Computed values

With r2SCAN+rVV10, we obtain for VAg3Se2S2 in Cmm2 (at 300 kelvin) a lattice thermal conductivity within one 100 nm grain (a) of 0.72 W/(m K), a lattice thermal conductivity within one 100 nm grain (b) of 0.79 W/(m K) and a lattice thermal conductivity within one 100 nm grain (c) of 0.76 W/(m K).
Calculations on Cu2HgSiTe3S in Cm (at 300 K) with r2SCAN+rVV10 yield a lattice thermal conductivity within one 100 nm grain (a) of 0.98 W/(m K), a lattice thermal conductivity within one 100 nm grain (b) of 0.91 W/(m K) and a lattice thermal conductivity within one 100 nm grain (c) of 0.83 W/(m K).
With r2SCAN, we obtain for ScNa4SbO6 in C2 (at 300 kelvin) a lattice thermal conductivity within one 100 nm grain (a) of 4.2 W/(m K), a lattice thermal conductivity within one 100 nm grain (b) of 3.8 W/(m K) and a lattice thermal conductivity within one 100 nm grain (c) of 3.1 W/(m K).
With r2SCAN+rVV10, we obtain for AuF2 in Immm (at 300 kelvin) a lattice thermal conductivity within one 100 nm grain (a) of 16 W/(m K), a lattice thermal conductivity within one 100 nm grain (b) of 1.2 W/(m K) and a lattice thermal conductivity within one 100 nm grain (c) of 1.6 W/(m K).